Simulation summary

## IrPTe (space group P2$_1$3)
DFT-PBEsol results
conventional cell volume (Z = 4): 218.8 Å³
volume per atom: 18.24 Å³

## Ni$_6$CoMn (space group Fm$\bar{3}$m)
DFT-r2SCAN results
conventional cell volume (Z = 4): 348.5 Å³

## AuTa$_3$ (space group Cmmm)
PET-OMAD-S (machine-learned potential) results
conventional cell volume (8 atoms): 138.9 Å³

## η-trimanganese dinitride
r²SCAN+rVV10 results
conventional cell volume: 104.5 Å³
number of formula units Z: 2
volume per atom: 10.45 Å³

## CrKCs$_2$Br$_6$ (space group Fm$\bar{3}$m)
r²SCAN+U+rVV10 results
conventional cell volume: 1380 Å³
number of formula units Z: 4

## elemental rubidium (space group I4/mmm)
vdW-DF results
conventional cell volume: 151.0 Å³
number of atoms in the cell: 2
volume per atom: 75.49 Å³

## C$_2$N$_2$Se$_3$ (space group Pnma)
SevenNet-l3i5+D3(BJ) (machine-learned potential) results
conventional cell volume: 568.6 Å³
number of formula units Z: 4

## Zn$_5$Yb (space group P6/mmm)
DFT-PBEsol results
conventional cell volume (Z = 1): 97.98 Å³
volume per atom: 16.33 Å³

## TaCaKS$_4$ (space group Pnma)
r²SCAN+rVV10 results
conventional cell volume (Z = 4): 839.7 Å³

## AlB2-type TiB2 (space group P6/mmm)
PW91 results
conventional cell volume (3 atoms): 25.70 Å³
volume per atom: 8.567 Å³

## Al$_3$Cu$_2$Nb (space group P4/mmm)
PET-OMAD-S (machine-learned potential) results
conventional cell volume: 84.52 Å³
number of atoms in the cell: 6

## Zn$_2$CdSe$_2$Te (space group P3m1)
r²SCAN+rVV10 results
conventional cell volume: 157.4 Å³
number of atoms in the cell: 6

## AgSe (space group F$\bar{4}$3m)
DFT-PBEsol results
conventional cell volume (Z = 4): 199.3 Å³

## ordered Sb$_2$Se$_{0.5}$Te$_{2.5}$ (space group C2/m)
r²SCAN+D3(BJ) results
conventional cell volume (20 atoms): 636.7 Å³

## MgLiCl$_3$ (space group C2/m)
r²SCAN+rVV10 results
conventional cell volume (Z = 4): 418.6 Å³
volume per atom: 20.93 Å³

## FePt12Al3 (space group P4/mmm)
DFT-r2SCAN results
conventional cell volume (16 atoms): 235.0 Å³

## CuCs$_3$O$_2$ (space group P4$_2$/mnm)
DFT-r2SCAN results
conventional cell volume: 332.4 Å³
number of formula units Z: 2

## L10 CuAu (space group P4/mmm)
PET-MAD-S 1.6 (machine-learned potential) results
conventional cell volume (Z = 1): 29.23 Å³

## tetragonal SrZrO3 (space group I4/mcm)
DFT-r2SCAN results
conventional cell volume (Z = 4): 279.2 Å³

## Ag$_3$MnSe$_4$ (space group I$\bar{4}$2m)
DFT-r2SCAN results
conventional cell volume: 402.5 Å³
number of atoms in the cell: 16
volume per atom: 25.16 Å³

## hexagonal vanadium diboride
r²SCAN+rVV10 results
conventional cell volume: 23.16 Å³
number of formula units Z: 1

## Li11GaMo6O24 (space group P1)
DFT-HSE06 results
conventional cell volume (Z = 1): 583.4 Å³

## HgCdMgTe$_3$ (space group P3m1)
PET-OMat-S (machine-learned potential) results
conventional cell volume (6 atoms): 215.4 Å³

## Tl3PuF7 (space group Cm)
DFT-r2SCAN results
conventional cell volume (Z = 2): 444.2 Å³